Computed values

formula; space group; method; remark; cell volume V (12 atoms) [Å³]
InHCl; Immm, #71; r²SCAN; doubtful: it relaxed to a cell whose proportions differ from the given one's by over 8%; 404.2